Calculated properties

When triclinic S2SeTi2 (P-1) is calculated with DFT (r2SCAN), the unit-cell volume (Z = 2) is 186.7 Å³.
When monoclinic sodium titanium chromium oxide (Na6TiCrO7) (Pc) is calculated with PBE+U, the volume of the conventional unit cell (30 atoms) is 460.5 Å³.
When orthorhombic calcium gallium phosphide (Ca3GaP3) (Cmce) is calculated with DFT (r2SCAN), the unit cell volume is 1305 Å³ and the number of formula units Z is 8.
We ran r²SCAN0 on orthorhombic potassium triniobate (KNb3O8) (Cmcm) and found that its volume of the unit cell is 714.7 Å³, its number of atoms in the cell is 48 and its volume per atom is 14.89 Å³.
When tetragonal AuIn2 intermetallic (I4/mcm) is calculated with SG4, the unit cell volume (12 atoms) is 258.4 Å³.
When monoclinic CO4Sn (C2/m) is calculated with DFT (PBEsol), the conventional cell volume (24 atoms) is 317.4 Å³.
We ran DFT (r2SCAN) on K2AuCoO4 (Amm2) and found that its conventional cell volume is 292.6 Å³ and its number of formula units Z is 2.
When LaUPt2 (Pmmn) is calculated with DFT (r2SCAN), the conventional cell volume (8 atoms) is 193.4 Å³.
When tetragonal lithium potassium tungstate (KLiWO4) (I-4) is calculated with DFT (r2SCAN), the unit cell volume (14 atoms) is 266.7 Å³.
We ran DFT (PBEsol) on L12 Ni3Sn (Pm-3m) and found that its unit cell volume (4 atoms) is 49.72 Å³.
When orthorhombic scandium vanadium silicide (ScVSi2) (Pmn21) is calculated with PET-MAD-S 1.6 (machine-learned potential), the unit cell volume is 121.9 Å³ and the number of atoms in the cell is 8.
When rhombohedral Pd3Zn2Al2 intermetallic (R-3m) is calculated with DFT (PBEsol), the unit cell volume (hexagonal axes, 21 atoms) is 315.0 Å³.
When rhombohedral Mg5S2Se2Te (R3m) is calculated with DFT (PBE), the volume of the unit cell (hexagonal axes) is 799.2 Å³, the number of formula units Z is 3 and the volume per atom is 26.64 Å³.
When tetragonal copper scandium aluminum selenide (Cu2ScAlSe4) (I-42m) is calculated with DFT (r2SCAN), the cell volume is 365.5 Å³, the number of formula units Z is 2 and the volume per atom is 22.84 Å³.
We ran DFT (r2SCAN) on monoclinic NiZn2Al intermetallic (Pm) and found that its unit cell volume is 212.3 Å³ and its number of atoms in the cell is 16.
When orthorhombic cesium zinc sulfide (Cs2Zn3S4) (C222) is calculated with DFT (r2SCAN), the unit cell volume (Z = 2) is 460.1 Å³.
When rhombohedral platinum vanadium germanide (PtV2Ge4) (R-3m) is calculated with HISS (remark: doubtful), the unit cell volume (hexagonal axes, 21 atoms) is 370.6 Å³.
When monoclinic titanium vanadium oxide (TiV2O7) (P21/m) is calculated with r²SCAN+U, the unit cell volume is 234.8 Å³ and the number of formula units Z is 2.
When rhombohedral calcium zirconium nitride (CaZrN2) (R-3m) is calculated with hybrid DFT (HSE06), the unit-cell volume (hexagonal axes, Z = 3) is 158.1 Å³ and the volume per atom is 13.18 Å³.
We ran DFT (r2SCAN) on rhombohedral rubidium erbium telluride (RbErTe2) (R-3m) and found that its unit cell volume (hexagonal axes) is 449.0 Å³, its number of atoms in the cell is 12 and its volume per atom is 37.42 Å³.
When monoclinic Pt3Se7TeTi (Cm) is calculated with rev-vdW-DF2, the cell volume V (24 atoms) is 531.4 Å³.
When tetragonal LiOsSn4 intermetallic (I4/mcm) is calculated with DFT (r2SCAN), the unit cell volume is 497.0 Å³, the number of formula units Z is 4 and the volume per atom is 20.71 Å³.
We ran DFT (r2SCAN) on hexagonal Zr6CoZn2 intermetallic (P-62m) and found that its cell volume V is 176.8 Å³ and its number of atoms in the cell is 9.
When tetrataenite (FeNi) is calculated with MACE-MPA-0 (machine-learned potential), the cell volume (Z = 1) is 22.77 Å³.